Compound & Symmetry & Functional & Phonon free energy at 50 K [meV atom⁻¹] & Phonon free energy at 100 K [meV atom⁻¹] & Phonon free energy at 200 K [meV atom⁻¹] & Phonon free energy at 298 K [meV atom⁻¹] & Phonon free energy at 600 K [meV atom⁻¹] & Phonon free energy at 1000 K [meV atom⁻¹] \\
\hline
half-Heusler TiRhSb & F-43m & r2SCAN & 34 & 31 & 15 & -11 & -135 & -359 \\
barium niobium oxide Ba$_{2}$Nb$_{5}$O$_{9}$ & P4/mmm & r2SCAN & 58 & 57 & 47 & 29 & -63 & -243 \\
mullite-type YMn₂O₅ & - & r2SCAN+U & 73 & 72 & 66 & 53 & -22 & -176 \\
VBe$_{12}$ (vanadium beryllide) & I4/mmm & r2SCAN & 95 & 94 & 92 & 84 & 31 & -91 \\